Simulation summary

Ba2MgIn3 (Cm)
functional: r²SCAN
cell volume (Z = 2): 396.9 Å³

SrLa2Pb2As4 (P-3m1)
functional: r2SCAN+rVV10
cell volume: 269.5 Å³
number of formula units Z: 1

PbSiO4 (F-43m)
functional: HSE
unit cell volume (24 atoms): 570.6 Å³

AlB2-type zirconium diboride
functional: GGA-PBEsol
unit-cell volume: 30.27 Å³
number of atoms in the cell: 3

LaPtSbO6 (P-31c)
functional: GGA-PBEsol
conventional cell volume: 248.9 Å³
number of formula units Z: 2

BaMg2Au4Si2 (P4/mmm)
functional: GGA-PBEsol
volume of the unit cell: 173.1 Å³
number of formula units Z: 1
volume per atom: 19.23 Å³

Li4Br3Cl (Pm-3m)
functional: GGA-PBE
unit cell volume: 160.2 Å³
number of formula units Z: 1

PH5Cl4 (Cc)
functional: r2SCAN+D4
conventional cell volume (Z = 4): 677.2 Å³

Ga2SeO6 (P4_2/mnm)
functional: r²SCAN
unit cell volume (Z = 2): 173.2 Å³

Ge2MoTe4 (C2/m)
functional: LDA
remark: doubtful: it relaxed to a cell whose proportions differ from the given one's by over 8%
conventional cell volume (14 atoms): 355.7 Å³
volume per atom: 25.41 Å³

ZrNiAl-type LaPtSn
functional: GGA-PBEsol
unit cell volume: 208.3 Å³
number of formula units Z: 3
volume per atom: 23.14 Å³

sodium nitrite (NaNO2) (Imm2)
functional: r²SCAN
unit cell volume (Z = 2): 103.6 Å³